* BeNiScO4 in Pnma, no. 62: r2SCAN+U (remark: the magnetic order is undecided) lead of parallel spins over the best other order 2 meV per magnetic atom
* TiAsSe4 in P2/m, no. 10: r2SCAN+D3(BJ) density 5.343 g/cm³, mean distance to the nearest neighbour 2.558 Å, lattice constant a 6.009 Å, lattice constant b 3.503 Å, lattice constant c 6.478 Å, β of the conventional cell 90.93 °
* TiFe6Al6 (011) surface in Immm, no. 71, top layer 2 Fe, then 2 Al and, on the other side, top layer 2 Al, then Fe: r²SCAN mean surface energy 2.19 J/m², mean tensile surface stress averaged over directions 1.6 N/m
* ZB gallium arsenide: HSE06+SOC undoped Seebeck coefficient (900 K) -491 μV/K
* AgCrO2F2 in P2_1/m, no. 11: r2SCAN+U Curie Weiss temperature -24 K
* Sc3Ir2Hg3 in P-62m, no. 189: HSE formation energy -0.72 eV/atom
* LaGa(BO3)2 in R-3, temperature: 300: Boltzmann equation in PET-MAD, on a structure that the potential relaxed and DFT didn't mean lattice thermal conductivity at 300 K by the Boltzmann equation in a learned potential 1.99 W/(m K), lattice thermal conductivity in its best direction at 300 K by the Boltzmann equation in a learned potential 2.22 W/(m K), lattice thermal conductivity in its worst direction at 300 K by the Boltzmann equation in a learned potential 1.54 W/(m K), ratio of the best direction's lattice thermal conductivity to the worst's at 300 K by the Boltzmann equation in a learned potential 1.44, mean lattice thermal conductivity with one isotope of each element at 300 K by the Boltzmann equation in a learned potential 2.02 W/(m K), mean width of the phonons, as a share of their frequency, at 300 K by the Boltzmann equation in a learned potential 5.73 %
* Pd13Cu3 in Amm2, no. 38: r²SCAN magnetisation 0.15 T, spin polarisation at Fermi level -33 %
* monoclinic hafnium oxide, substitutional C on the O site neighboring substitutional Nb on the Hf site (CO–NbHf): HSE (remark: C_O–Nb_Hf(+7) may not be converged; the host may rearrange around C_O(+6); C_O(+6) may not be converged) binding energy (positive if they attract) (Fermi level at the host's own trapped hole's level) -1.07 eV
* SrLu2O4 in Cmcm, holes: r2SCAN+SOC Seebeck coefficient at 900 K (doping 1e+18 per cm³) 799 μV/K, Seebeck coefficient at 900 K (doping 1e+19 per cm³) 600 μV/K, Seebeck coefficient at 900 K (doping 1e+20 per cm³) 403 μV/K, Seebeck coefficient at 900 K (doping 1e+21 per cm³) 211 μV/K
* Y2ScMg8 in C2/m, no. 12: r²SCAN bulk modulus 42 GPa
* Hf2Pd2Al in P4/mbm: r²SCAN (remark: metallic, and in good metals electrons carry most of the heat) bulk over shear modulus 2.83, longitudinal sound speed 4.55 km/s, transverse sound speed 2.23 km/s, mean sound speed 2.51 km/s, Debye temperature 284 K, minimum lattice thermal conductivity 0.73 W/(m K)
* TaCo4Al5 in P4/mmm, no. 123: r²SCAN formation energy -0.49 eV/atom
* Pb3Y2Sn3S12 in Pmc21: r²SCAN electron mass (along a) 0.31 m_e, electron mass (along c) 0.37 m_e, electron mass (along b) 0.61 m_e
* Mg3BiSb in P3m1, no. 156: r²SCAN formation energy -0.40 eV/atom
* AcTcPO in P4/nmm, no. 129: r²SCAN interband ε2 (3 eV) 6.9, interband ε2 (5 eV) 4.6